With PBEsol, we obtain for ScPdAg in I4mm a unit cell volume of 103.0 Å³ and a number of formula units Z of 2.